Computed values

NbAlCo4 (space group F-43m) / r2SCAN+rVV10 / conventional cell volume (Z = 4) 282.9 Å³
ScTiAl3C4 (space group P63mc) / r2SCAN meta-GGA / conventional cell volume 203.0 Å³ / number of formula units Z 2
Cu2Be3Te4 (space group Pm) / r2SCAN+rVV10 / conventional cell volume 193.1 Å³ / number of formula units Z 1
Ta5NbC3 (space group Cm) / HISS / conventional cell volume (18 atoms) 245.1 Å³
Se11S (space group C2) / r2SCAN+rVV10 / conventional cell volume (Z = 4) 1280 Å³
rock-salt rubidium bromide / PET-MAD-S 1.6 (machine-learned potential) / conventional cell volume 334.0 Å³ / number of atoms in the cell 8
TiW2Pt (space group Ama2) / DFT-LDA / conventional cell volume (16 atoms) 242.9 Å³ / volume per atom 15.18 Å³
Fe6Al3VSi2 (space group Cmmm) / DFT-LDA / conventional cell volume (Z = 2) 255.9 Å³ / volume per atom 10.66 Å³
LaInAl2O6 (space group R32) / r2SCAN meta-GGA / conventional cell volume (hexagonal axes, 30 atoms) 314.4 Å³
MnPb3Se2Te2 (space group Pm) / SevenNet-0 (machine-learned potential) (remark: not the ground state) / conventional cell volume (Z = 1) 254.4 Å³
GeSn3O8 (space group Immm) / MACE-MPA-0 (machine-learned potential) / conventional cell volume (24 atoms) 284.0 Å³
Pb2Hg2SeTe3 (space group P-4m2) / LAK / conventional cell volume 335.0 Å³ / number of formula units Z 1 / volume per atom 41.88 Å³
OsBr3Cl (space group Cc) / r2SCAN+rVV10 / conventional cell volume (20 atoms) 537.0 Å³ / volume per atom 26.85 Å³
HfTi3Ge2Si6 (space group P2) / GGA-PBE / conventional cell volume (12 atoms) 182.3 Å³
titanium dioxide (space group P3121) / GGA-PBE / conventional cell volume 180.5 Å³ / number of atoms in the cell 9
CaY2S4 (space group Pnma) / HSE06 hybrid DFT / conventional cell volume (28 atoms) 662.8 Å³
VMo2PtSe8 (space group P2/m) / r2SCAN+rVV10 / conventional cell volume 253.1 Å³ / number of formula units Z 1 / volume per atom 21.09 Å³
RbNa3Ag8 (space group R3m) / r2SCAN meta-GGA / conventional cell volume (hexagonal axes) 787.0 Å³ / number of formula units Z 3
Y2ZnAl (space group Amm2) / r2SCAN+SOC / conventional cell volume 193.4 Å³ / number of formula units Z 2
Ba2SrBi2 (space group P-3m1) / GGA-PBEsol / conventional cell volume 215.1 Å³ / number of atoms in the cell 5 / volume per atom 43.03 Å³
rhombohedral barium titanate (space group R3m) / PW91 / conventional cell volume (hexagonal axes, 15 atoms) 200.5 Å³
Mo3CrN4 (space group P-6m2) / r2SCAN meta-GGA (remark: doubtful) / conventional cell volume (Z = 1) 75.97 Å³
ZrAuZn4 (space group P6/mmm) / rMS-RPBEl / conventional cell volume 96.55 Å³ / number of atoms in the cell 6
Na2BaSrP2 (space group P-4m2) / GGA-PBEsol / conventional cell volume (6 atoms) 179.9 Å³